Computed values

According to HSE06 hybrid DFT, a random alloy of Zn$_x$Mg$_{1-x}$GeP$_2$ (x = 0.25) in I$\bar{4}$2d, tetragonal has a calculated band gap with spin-orbit coupling of 2.08 eV and a calculated gap bowing of 0.00 eV.